compound, space group, theory, result
orthorhombic KHO, Cmc2_1, r²SCAN+rVV10, unit cell volume 158.6 Å³; number of formula units Z 4
Hf2N2S, P-3m1, PET-OMAD-S (machine-learned potential), unit cell volume (Z = 1) 69.55 Å³
rhombohedral UNpN2, R-3m, r2SCAN, unit cell volume (hexagonal axes) 176.9 Å³; number of atoms in the cell 12
rhombohedral SrPtBr6, R-3, HSE06, "cell volume V (hexagonal axes, 24 atoms) 755.8 Å³; volume per atom 31.49 Å³"
Ruddlesden-Popper Ba2RuO4, -, PBE, volume of the conventional unit cell (14 atoms) 218.6 Å³
tetragonal Rb2CuCoCl6, I4/mmm, r²SCAN+rVV10, unit cell volume 465.0 Å³; number of atoms in the cell 20; volume per atom 23.25 Å³
AgCu3Ga3, I4mm, PBEsol, cell volume (Z = 2) 196.1 Å³; volume per atom 14.01 Å³
TiMo5Al2C4, P3m1, r²SCAN+rVV10, unit cell volume (Z = 1) 147.9 Å³; volume per atom 12.32 Å³
C6H6N2O4S, P21, r²SCAN+rVV10, unit-cell volume (Z = 2) 383.0 Å³; volume per atom 10.08 Å³
trigonal CuZn2O3, P3m1, MACE-MPA-0 (machine-learned potential), unit cell volume 73.48 Å³; number of formula units Z 1
orthorhombic MnI2 (manganous iodide), Pnnm, r²SCAN+U, volume of the conventional unit cell (Z = 2) 208.0 Å³
InPO4, I41/amd, r2SCAN, cell volume V 264.0 Å³; number of atoms in the cell 24
tetragonal CaLaRu2Sn2, P4mm, PET-MAD-S 1.6 (machine-learned potential), unit cell volume 147.2 Å³; number of formula units Z 1; volume per atom 24.53 Å³
tetragonal LaTaO4 (lanthanum orthotantalate), I4_1/a, PBEsol, unit cell volume 331.4 Å³; number of formula units Z 4
CsCdAuS2, Cmme, HSE06+D3, volume of the unit cell (Z = 4) 535.4 Å³
monoclinic K4Ge4As2SbP, Cm, SevenNet-l3i5 (machine-learned potential), volume of the unit cell (24 atoms) 701.8 Å³